Compound	Symmetry	Case	Theory	Remark	Result
Rb2PtBr2F4	I4/mmm, no. 139	-	r²SCAN	-	hull distance 47 meV atom⁻¹; atomization energy per atom 3.43 eV per atom; mass density 4.99 g/cm³; formation energy per atom including spin-orbit coupling -1.956 eV per atom
calcium tin oxide Ca4SnO6	R-3c, no. 167	-	HSE06	-	ΔHf -2.60 eV per atom
intermetallic CoNi2	C2/m, no. 12	-	r²SCAN	-	Co–Co nearest-neighbor distance 2.28 Å; shortest Co–Ni distance 2.34 Å
lanthanum copper germanide La3CuGe	C2/m, no. 12	-	r²SCAN	-	ΔHf -0.45 eV per atom
VFePdPt	I-4m2	-	r²SCAN	-	average imaginary part of the interband relative permittivity (800–2500 nm) 40
Ti2TlC MAX phase	-	holes	r2SCAN with spin–orbit coupling	The undoped crystal's own electrons and holes change the coefficient by 10 μV/K or more up to 10²¹ per cm³ at 300 K, up to 10²¹ at 600 K and up to 10²¹ at 900 K, and the second set's often at heavier doping and lower temperature too. Those values hang on the overlap, and on giving electrons and holes the same relaxation time. r2SCAN can close a real gap. HSE06 gives these bands no gap	(S²σ/τ)_max at T = 300 K 3.9 ×10¹⁰ W/(m K² s); (S²σ/τ)_max at T = 600 K 12 ×10¹⁰ W/(m K² s); (S²σ/τ)_max at T = 900 K 22 ×10¹⁰ W/(m K² s)
calcium iridium carbide Ca3IrC4	C2/m, no. 12	-	r²SCAN	-	real permittivity ε′ at 633 nm 8.6; imaginary permittivity ε″ at 633 nm 6.4
sodium manganese oxide Na2MnO2	C2/c, no. 15	-	r2SCAN+U	-	bulk modulus 65 GPa
lead vanadium oxide PbV2O6	Pnma, no. 62	-	r²SCAN	-	conduction-band effective mass 6.90 mₑ
intermetallic La4Mg3Ga	R-3m, no. 166	at a pressure of 2 GPa	r²SCAN	-	mean atomic volume 28.6 Å³ per atom
intermetallic CaSc4Pd5(101) surface	P4/mmm, no. 123	terminated by a half-occupied layer of CaPd, with ScPd beneath	r²SCAN	-	workfunction 3.39 eV
Ni(110)/CaO(100), coincidence cell 2	-	-	r2SCAN+rVV10	-	shortest nearest-neighbor distance across the interface 2.06 Å; interface dipole (ID) 2.22 eV
intermetallic LaZn5Ga7	Imm2, no. 44	-	r²SCAN	-	width of the photon-energy range with hyperbolic dispersion 0.00 eV; average imaginary part of the interband relative permittivity (800–2500 nm) 94
Sr4RhPt	C2/c	-	r²SCAN	-	average QTAIM atomic volume of Sr 25.8 Å³; average QTAIM atomic volume of Rh 40.2 Å³; average QTAIM atomic volume of Pt 51.0 Å³
NiHfSi2O7	C2, no. 5	-	r2SCAN+U	-	bulk modulus 162 GPa
ordered Al0.25In0.75P0.5As0.25Sb0.25	P1, no. 1	+2% uniaxial deformation along [010]	HSE06	-	lowest optical-branch frequency at the BZ center (negative for an imaginary mode) 62.56 cm^-1
PuSe2	P4/nmm	-	r²SCAN	-	CIELAB lightness L* 67; a* 3; b* (CIELAB color) 20; C* value in CIELAB color space 20
intermetallic Au5Cu3	I4mm, no. 107	-	HSE06	-	ΔHf -0.04 eV per atom
CdC10N2H8Br2	Cmmm	-	r2SCAN+rVV10	-	hull distance 193 meV atom⁻¹; atomization energy per atom 4.90 eV per atom; mass density 2.53 g/cm³
intermetallic Rh2Au3Zn4	P-3m1, no. 164	-	PBEsol	-	bulk modulus 170 GPa
cerium hafnium oxide CeHf7O16	P1, no. 1	-	AMSET (on r2SCAN's bands)	-	mobility μp of holes in the photodiode material 7.2 cm2/V·s
HfZrTiAlN	Amm2	1 + 1 superlattice	r²SCAN	-	mean atomic volume 16.0 Å³ per atom
barium gallium silicide BaGa2Si2	P-3m1, no. 164	-	PET-OMat-S (machine-learned potential)	-	mean atomic volume 25.0 Å³ per atom
calcium bismuth scandium oxide CaBi2ScO6	R3, no. 146	-	r²SCAN	-	number of electrons in occupied 2p states per O atom 5.0; centroid of the occupied O 2p PDOS (E_VBM = 0) -2.80 eV